First-principles data

formula & space group & method & result \\
\hline
Ca3SeSi2C & Cmmm & HISS & unit cell volume (Z = 2) 388.7 Å³ \\
Ga$_4$Sb$_3$Se$_4$ & P312 & optB86b-vdW & unit cell volume (Z = 2) 649.0 Å³ \\
As$_2$S$_2$Te & I4/mmm & r²SCAN-L & unit cell volume (10 atoms) 223.8 Å³ \\
Ag2VI3O11 & Pbca & BLYP & unit cell volume (136 atoms) 2294 Å³ \\
ordered Cd$_{0.5}$Mg$_{0.5}$Se & P4/mmm & TM & unit cell volume 86.09 Å³; number of atoms in the cell 4; volume per atom 21.52 Å³ \\
Al$_4$CuPdY$_2$ & Amm2 & DFT (r2SCAN) & unit cell volume (16 atoms) 296.3 Å³ \\
NiWTi$_2$ & P4/mmm & OFR2 & unit cell volume 58.05 Å³; number of atoms in the cell 4 \\
2H-NbLiS$_2$ & P6$_3$/mmc & DFT (PBEsol) & unit cell volume (8 atoms) 122.8 Å³ \\